First-principles data

## CaTlBr₃ (Pm3̄m, no. 221)
PBEsol results
unit-cell volume (Z = 1): 171.7 Å³

## Al₄AsP₃ (P6₃mc, no. 186)
GFN1-xTB (tight binding) results
unit cell volume: 342.9 Å³
number of formula units Z: 2
volume per atom: 21.43 Å³

## hexagonal close-packed Ta
SCAN results
volume of the unit cell (2 atoms): 36.13 Å³

## K3RbTl4S4 (P3m1)
BEEF-vdW results
conventional cell volume: 424.6 Å³
number of formula units Z: 1

## Sc2InAlN4 (R-3m)
PBEsol results
cell volume V (hexagonal axes): 259.3 Å³
number of formula units Z: 3

## Zn₂Cd₃STe₄ (R3m, no. 160)
PET-OMAD-S+D3(BJ) (machine-learned potential) results
unit cell volume (hexagonal axes): 858.6 Å³
number of formula units Z: 3

## ZnSnSb2 (I-42d)
HSE06 results
cell volume V: 507.4 Å³
number of atoms in the cell: 16

## InSbS (C2/m)
rVV10 results
unit-cell volume: 363.1 Å³
number of formula units Z: 4
volume per atom: 30.26 Å³

## Sn₂Ir₃Mn₃ (P4mm, no. 99)
PET-OMat-S (machine-learned potential) results
unit cell volume (8 atoms): 123.9 Å³
volume per atom: 15.49 Å³

## Zr₂La₂O₇ (C2/m, no. 12)
PBEsol results
volume of the conventional unit cell: 393.7 Å³
number of formula units Z: 2

## Sr2Ir3O8 (C2/m)
r²SCAN+rVV10 results
volume of the conventional unit cell (Z = 2): 360.1 Å³

## Cu₂AuAgF₁₂ (C2, no. 5)
SevenNet-l3i5 (machine-learned potential) results
unit-cell volume (32 atoms): 414.4 Å³
volume per atom: 12.95 Å³

## AuCs (P4₂/nmc, no. 137)
r2SCAN results
unit-cell volume: 647.2 Å³
number of formula units Z: 8

## Sc₄PSe₃ (I4/mmm, no. 139)
BEEF-vdW results
cell volume V: 325.9 Å³
number of atoms in the cell: 16

## TiMgH₄ (R3̄m, no. 166)
r2SCAN results
unit cell volume (hexagonal axes): 138.1 Å³
number of formula units Z: 3

## Au (Fm-3m)
PBEsol results
conventional cell volume (4 atoms): 68.22 Å³

## NbZn₂LaN₄ (I4̄2m, no. 121)
r2SCAN results
volume of the unit cell: 217.6 Å³
number of formula units Z: 2

## Sn₂GeSiO₈ (Pmmm, no. 47)
MACE-MPA-0 (machine-learned potential) results
volume of the unit cell: 129.6 Å³
number of atoms in the cell: 12

## Heusler MnCo2Si (Fm-3m)
LDA results
volume of the conventional unit cell: 167.0 Å³
number of atoms in the cell: 16

## H₂MgHgO₂F₂ (Pm, no. 6)
SevenNet-0+D3(BJ) (machine-learned potential) results
cell volume V: 85.89 Å³
number of atoms in the cell: 8

## InY₄Te₃ (Pm3̄m, no. 221)
r2SCAN results
volume of the unit cell: 236.4 Å³
number of atoms in the cell: 8

## Rh₃W (P6₃/mmc, no. 194)
MACE-MPA-0 (machine-learned potential) results
unit cell volume (8 atoms): 115.2 Å³
volume per atom: 14.40 Å³

## NdP (Fm-3m)
r2SCAN results
unit cell volume (8 atoms): 205.2 Å³

## Co₃MnSe₄ (P4̄3m, no. 215)
MACE-MPA-0 (machine-learned potential) results
unit-cell volume (Z = 1): 152.6 Å³

## Ag₂Ba₂Se₃ (R3̄m, no. 166)
r²SCAN+rVV10 results
unit cell volume (hexagonal axes): 608.8 Å³
number of formula units Z: 3
volume per atom: 28.99 Å³

## NiTi₃Si₄ (Pm, no. 6)
PBEsol results
volume of the unit cell (8 atoms): 110.0 Å³

## V₂ZnO₄ (I4₁/amd, no. 141)
PET-OMat-S (machine-learned potential) results
remark: doubtful
volume of the conventional unit cell: 314.9 Å³
number of atoms in the cell: 28

## Nb2MoAu (Fm-3m)
MACE-MPA-0 (machine-learned potential) results
unit cell volume (Z = 4): 278.3 Å³

## MoLaKO₄ (P4/nmm, no. 129)
MACE-MPA-0 (machine-learned potential) results
volume of the unit cell (14 atoms): 221.6 Å³

## W₃VTa₂ (P4/mmm, no. 123)
r2SCAN results
unit cell volume (Z = 1): 96.25 Å³

## VB₂ (R3̄m, no. 166)
PET-OMat-S (machine-learned potential) results
unit cell volume (hexagonal axes, Z = 6): 150.9 Å³

## Ti₄CaBa₃O₁₂ (Im3̄m, no. 229)
SevenNet-0 (machine-learned potential) results
volume of the unit cell (40 atoms): 511.8 Å³
volume per atom: 12.79 Å³